Calculated properties

Mo1 N3 Ti2 (Immm, orthorhombic) by GGA-PBEsol -> cell volume 113.7 Å³, number of atoms in the cell 12
Cr1 F6 Ni1 (R-3, rhombohedral) by GGA-PBE -> cell volume (hexagonal axes) 292.8 Å³, number of formula units Z 3
IrAsF6 (R-3) by LC-ωPBE -> cell volume (hexagonal axes) 331.3 Å³, number of formula units Z 3
cubic Hf3N4 by r²SCAN+D3 -> cell volume 298.5 Å³, number of formula units Z 4, volume per atom 10.66 Å³
antiperovskite Li3OF (Pm-3m) by LDA -> cell volume (Z = 1) 46.51 Å³
Mo1 O2 (R3m, rhombohedral) by SevenNet-0+D3(BJ) (machine-learned potential) -> cell volume (hexagonal axes, 9 atoms) 106.7 Å³, volume per atom 11.85 Å³
Ge1 Si2 Sn1 (I-42d, tetragonal) by r²SCAN -> cell volume 385.6 Å³, number of formula units Z 4, volume per atom 24.10 Å³
F6 Ni1 Pt1 (R-3, rhombohedral) by GGA-PBEsol -> cell volume (hexagonal axes) 283.6 Å³, number of atoms in the cell 24
InGaPAs (R3m) by SevenNet-0 (machine-learned potential) -> cell volume (hexagonal axes) 300.9 Å³, number of formula units Z 3
As1 Br3 Sr3 (Pm-3m, cubic) by HISS -> cell volume 243.9 Å³, number of atoms in the cell 7, volume per atom 34.84 Å³
As1 Mn1 Tb1 Te1 (Pmmn, orthorhombic) by r²SCAN+rVV10 -> cell volume 199.5 Å³, number of atoms in the cell 8
As1 Nb1 Ta1 (P-3m1, trigonal) by GGA-PBE -> cell volume 107.9 Å³, number of formula units Z 2
Zr3NbAl2C2 (P-6m2) by MACE-MPA-0 (machine-learned potential) -> cell volume (Z = 2) 265.9 Å³
Ti4Ta3VC8 (C2/m) by r²SCAN -> cell volume (32 atoms) 333.5 Å³
Ni3 Sb1 (P63/mmc, hexagonal) by MACE-MPA-0 (machine-learned potential) -> cell volume (Z = 2) 103.5 Å³
CuGa2AsS2 (I-4m2) by GGA-PBEsol -> cell volume 236.9 Å³, number of atoms in the cell 12